r²SCAN predicts that K3GdB2O6 [Pnnm] has a 3p-projected electron count per K site in the occupied bands of 6.0, a DOS-weighted average of E − E_VBM over occupied K 3p states of -12.45 eV, a 5d-projected electron count per Gd site in the occupied bands of 1.3, a DOS-weighted average of E − E_VBM over occupied Gd 5d states of -3.21 eV, a 4f-projected electron count per Gd site in the occupied bands of 7.1 and a DOS-weighted average of E − E_VBM over occupied Gd 4f states of -2.55 eV.
r²SCAN predicts that BiNbTi6 [Amm2] has a 6p-projected electron count per Bi site in the occupied bands of 3.8 and a centre of gravity of the occupied Bi 6p states with respect to the Fermi energy of -3.93 eV.
r²SCAN gives Al12Bi2Sr6O27 [R3] a 2p-projected electron count per O site in the occupied bands of 5.2 and a DOS-weighted average of E − E_VBM over occupied O 2p states of -2.37 eV.
r²SCAN gives Pt6NiHf [P4/mmm] a 5d-projected electron count per Hf site in the occupied bands of 2.9, a centre of gravity of the occupied Hf 5d states with respect to the Fermi energy of -3.87 eV, a 3d-projected electron count per Ni site in the occupied bands of 8.6, a centre of gravity of the occupied Ni 3d states with respect to the Fermi energy of -2.23 eV, a 5d-projected electron count per Pt site in the occupied bands of 9.0 and a centre of gravity of the occupied Pt 5d states with respect to the Fermi energy of -3.56 eV.
r²SCAN predicts that ordered ZrSn0.5Si0.5Te [P-4m2] has a 4d-projected electron count per Zr site in the occupied bands of 3.1, a centre of gravity of the occupied Zr 4d states with respect to the Fermi energy of -2.87 eV, a 5s-projected electron count per Sn site in the occupied bands of 1.3, a centre of gravity of the occupied Sn 5s states with respect to the Fermi energy of -8.04 eV, a 5p-projected electron count per Sn site in the occupied bands of 2.7 and a centre of gravity of the occupied Sn 5p states with respect to the Fermi energy of -3.66 eV.
r2SCAN+rVV10 predicts that C16H20Mo6N6O22Zn [P-1] has a 3d-projected electron count per Zn site in the occupied bands of 9.9, a DOS-weighted average of E − E_VBM over occupied Zn 3d states of -3.77 eV, a 4d-projected electron count per Mo site in the occupied bands of 3.4, a DOS-weighted average of E − E_VBM over occupied Mo 4d states of -4.12 eV, a 2p-projected electron count per C site in the occupied bands of 2.8 and a DOS-weighted average of E − E_VBM over occupied C 2p states of -4.65 eV.
r²SCAN predicts that Ni2WC8N8 [I4/mcm] has a 2p-projected electron count per N site in the occupied bands of 3.7 and a DOS-weighted average of E − E_VBM over occupied N 2p states of -5.20 eV.
r²SCAN predicts that Ni4MnCa2As3 [P-4m2] has a 3d-projected electron count per Mn site in the occupied bands of 5.6, a centre of gravity of the occupied Mn 3d states with respect to the Fermi energy of -3.19 eV, a 3d-projected electron count per Ni site in the occupied bands of 8.9, a centre of gravity of the occupied Ni 3d states with respect to the Fermi energy of -2.06 eV, a 4s-projected electron count per As site in the occupied bands of 1.7 and a centre of gravity of the occupied As 4s states with respect to the Fermi energy of -11.98 eV.
r²SCAN gives Ba2H2BrCl [P4mm] a 3p-projected electron count per Cl site in the occupied bands of 5.8 and a DOS-weighted average of E − E_VBM over occupied Cl 3p states of -2.37 eV.
r²SCAN predicts that ordered In0.0625Ga0.875Al0.0625 [Amm2] has a 4p-projected electron count per Ga site in the occupied bands of 1.8, a centre of gravity of the occupied Ga 4p states with respect to the Fermi energy of -4.41 eV, a 3p-projected electron count per Al site in the occupied bands of 1.8 and a centre of gravity of the occupied Al 3p states with respect to the Fermi energy of -4.69 eV.
r2SCAN+rVV10 gives CeK2Br4F2 [C2/m] a 4p-projected electron count per Br site in the occupied bands of 5.4, a DOS-weighted average of E − E_VBM over occupied Br 4p states of -1.33 eV, a 2p-projected electron count per F site in the occupied bands of 5.4 and a DOS-weighted average of E − E_VBM over occupied F 2p states of -3.68 eV.
r2SCAN+rVV10 gives Tl2AsHSe4 [P1] a 6s-projected electron count per Tl site in the occupied bands of 1.9, a DOS-weighted average of E − E_VBM over occupied Tl 6s states of -4.48 eV, a 6p-projected electron count per Tl site in the occupied bands of 1.0, a 4s-projected electron count per As site in the occupied bands of 1.5, a DOS-weighted average of E − E_VBM over occupied As 4s states of -12.20 eV and a 4p-projected electron count per As site in the occupied bands of 2.9.
r2SCAN+rVV10 predicts that SiH2 [P21/m] has a 3p-projected electron count per Si site in the occupied bands of 2.7, a DOS-weighted average of E − E_VBM over occupied Si 3p states of -1.83 eV, a 1s-projected electron count per H site in the occupied bands of 1.1 and a DOS-weighted average of E − E_VBM over occupied H 1s states of -3.30 eV.
r²SCAN gives Sc3Ge2 [R-3] a 3d-projected electron count per Sc site in the occupied bands of 1.8, a centre of gravity of the occupied Sc 3d states with respect to the Fermi energy of -1.77 eV, a 4s-projected electron count per Ge site in the occupied bands of 1.4, a centre of gravity of the occupied Ge 4s states with respect to the Fermi energy of -8.62 eV, a 4p-projected electron count per Ge site in the occupied bands of 3.4 and a centre of gravity of the occupied Ge 4p states with respect to the Fermi energy of -2.43 eV.
r²SCAN gives Cu4PtNb [F-43m] a 4d-projected electron count per Nb site in the occupied bands of 4.4, a centre of gravity of the occupied Nb 4d states with respect to the Fermi energy of -3.01 eV, a 5d-projected electron count per Pt site in the occupied bands of 9.0, a centre of gravity of the occupied Pt 5d states with respect to the Fermi energy of -3.77 eV, a 3d-projected electron count per Cu site in the occupied bands of 9.7 and a centre of gravity of the occupied Cu 3d states with respect to the Fermi energy of -3.39 eV.
r2SCAN+rVV10 predicts that C2H8Fe2N8O7S4 [P-1] has a 2p-projected electron count per N site in the occupied bands of 3.5, a DOS-weighted average of E − E_VBM over occupied N 2p states of -6.31 eV, a 1s-projected electron count per H site in the occupied bands of 0.5, a DOS-weighted average of E − E_VBM over occupied H 1s states of -8.59 eV, a 3p-projected electron count per S site in the occupied bands of 3.7 and a DOS-weighted average of E − E_VBM over occupied S 3p states of -3.03 eV.